Bi15FeV16O64 in I-4m2
functional: r²SCAN
unit cell volume (192 atoms): 2707 Å³

Al2V4O13 in C2/m
functional: GGA-PBE
unit cell volume (38 atoms): 845.5 Å³

tetragonal Ba4Sc4As3P in I4mm
functional: GGA-PBEsol
unit cell volume: 755.6 Å³
number of atoms in the cell: 24
volume per atom: 31.48 Å³

orthorhombic Nb5Ir in Cmmm
functional: r²SCAN
cell volume V: 206.7 Å³
number of formula units Z: 2

orthorhombic SiSSe in P2221
functional: HSE06+D3
unit cell volume (6 atoms): 142.8 Å³

orthorhombic RbK2AuSi4 in Pmmn
functional: r2SCAN+rVV10
conventional cell volume: 465.8 Å³
number of formula units Z: 2

SrHOCl in C2/m
functional: r²SCAN
volume of the unit cell (16 atoms): 299.3 Å³

Sr4Ag2HgCd3V6O24 in C2/c
functional: r²SCAN
volume of the unit cell: 2219 Å³
number of formula units Z: 4